In₅Ga₂N₅As₂ in No. 160, at a pressure of 3 GPa by r2SCAN => unit-cell parameter a 3.602 Å, lattice parameter c 63.36 Å, ρ_calc 6.532 g/cm³, average distance from each atom to its closest neighbor 2.126 Å, average distance from the N site to its 4 nearest neighbors 2.146 Å
Ba₃(Te₂O₅)(TeO₃)Br₂ in No. 62 by r2SCAN => computed smallest same-k valence-to-conduction gap with SOC 3.80 eV
MgSn(BO3)2 in R-3, Mg vacancy by r2SCAN with HSE06 band edges (remark: further charges may be stable) => emission linewidth at 300 K for electron capture by the -1 charge state 0.84 eV
ZnWN2 in P63/mmc, interstitial H by r2SCAN with HSE06 band edges => E(0/1+) - E_VBM 0.95 eV, E_CBM - E(0/1+) 0.01 eV
LaAcTh₂As₄ in No. 10 by r2SCAN+rVV10 => volume-normalised absorption cross-section of a small spherical particle in water over 400–700 nm 8.4 μm²/μm³, volume-normalised absorption cross-section of a small spherical particle in water over 700–1350 nm 16 μm²/μm³
Sc6Pd5Al in Cmmm by r2SCAN => resistivity × MFP, worst axis 13.5 ×10⁻¹⁶ Ω m²
Hg3GeTe2F6 in P-3m1 by r2SCAN+rVV10 => EFG Vzz (F) 13.1 ×10²¹ V/m², quadrupole asymmetry parameter for fluorine 0.11
Mg₃Nb₂O₈ in No. 64, Ti replacing Nb by r2SCAN with HSE06 band edges => zero-phonon transition energy for electron capture by the q = 0 defect 4.35 eV, structural relaxation energy after a defect of charge 0 captures an electron 1.08 eV, average phonon energy for electron capture in charge state 0 69 meV, S (Huang–Rhys, lower bound) for e⁻ capture at q = 0 15.6, classical electron capture barrier ΔEb (initial charge 0) 2.48 eV, emission maximum assuming radiative electron capture by a center of charge 0 3.27 eV
KNd(SO₄)₂·H₂O in No. 14, interstitial K by r2SCAN with HSE06 band edges (remark: further charges may be stable) => ZPL energy for hole capture by the 0 charge state 5.25 eV, relaxation energy for hole capture in charge state 0 3.82 eV, average phonon energy ⟨ħω⟩ for hole trapping at a defect of charge 0 62 meV, free-to-bound emission peak (radiative hole capture, initial q = 0) 1.43 eV, 300 K emission peak width (FWHM) for capture of a VBM hole by the 0 charge state 1.25 eV
Ca2SiS4 in Pnma, interstitial H by r2SCAN with HSE06 band edges => E(1−/1+) - E_VBM 2.32 eV, E_CBM - E(1−/1+) 1.93 eV
CaVO(AsO₄) in No. 4 by r2SCAN => second-order elastic constant C44 61.0 GPa, second-order elastic constant C55 49.6 GPa, second-order elastic constant C66 54.7 GPa, second-order elastic constant C15 -0.5 GPa, second-order elastic constant C25 -0.4 GPa, second-order elastic constant C35 -1.2 GPa
vertical WSeTe/phosphorene heterostructure of monolayers by r2SCAN+rVV10 => binding energy Eb 19.15 meV/Å², vertical distance between the layers 3.703 Å, interface dipole -0.15 eV
Zr2FeNiSb2 in I-42d, at 600 K by r2SCAN => frequency at which the normalised accumulated lattice thermal conductivity reaches 50% 94 cm-1, frequency at which the normalised accumulated lattice thermal conductivity reaches 90% 169 cm-1
Sc₂Zr₂CBi₂ in No. 139 by r2SCAN => absolute value of eQV_zz/h at the zirconium nucleus 114 MHz, highest pure quadrupole resonance frequency of zirconium 34.1 MHz, EFG Vzz (C) 1.14 ×10²¹ V/m², quadrupole asymmetry parameter for carbon 0.00, EFG Vzz (Bi) -9.34 ×10²¹ V/m², quadrupole asymmetry parameter for bismuth 0.00
Nd₃Si₂O₈Cl in No. 15 by r2SCAN => dimensionless Fröhlich coupling strength for electrons 3.62, electron-polaron binding energy Eb 201 meV, electron polaron mass 2.7 m0, average LO phonon energy 53 meV
Lu₂Hf₂O₇ in No. 12, using the La₂Hf₂O₇ cell parameters by r2SCAN => lowest ω_opt(Γ) (< 0 if imaginary) 75.59 cm-1
Ga₃Al₅P₇As in No. 160, ε_biax = +0.75% in the (0001) plane by MACE-MPA-0 (machine-learned potential) => E(ε) − E(0) 1.358 meV atom⁻¹, average of the two in-plane principal stresses (tension taken as positive) 1.363 GPa
Au3Cd in Pm-3m by r2SCAN => shortest Au–Au distance 2.94 Å, distance between the nearest gold and cadmium atoms 2.94 Å
tetragonal SrAu₂O₄(100) on rhombohedral LiRhO₂(0001) by r2SCAN+rVV10 => work of interfacial separation 1.57 J/m2, shortest interatomic distance across the interface 1.80 Å, interface dipole 3.16 eV
LaB₂O₄Cl in No. 2 by r2SCAN => hole Fröhlich coupling constant 8.42, average LO phonon energy 49 meV
Ta2CSb2 in R-3m, sheet, 3 layers by rVV10 (remark: doubtful) => cleavage energy Ecl 0.4 J/m2
CsCrPuO₆ in No. 74 by r2SCAN => net spin moment 0.3 μ_B/atom
La₅GaSe₈ in No. 82 by r2SCAN+rVV10 => mean atomic volume 27 Å^3/atom
K2CeUN4 in P2/m by r2SCAN shifted to the HSE06 gap => direct-transition absorption onset at α = 1 × 10⁴ cm⁻¹ 3.22 eV, computed absorption onset relative to the band gap 0.56 eV, direct-transition absorption onset at α = 10 × 10⁴ cm⁻¹ 3.38 eV, 589 nm absorption coefficient due to k-conserving transitions 0.00 per μm, ideal PCE at 0.5 μm absorber thickness (direct transitions only) 2.7 %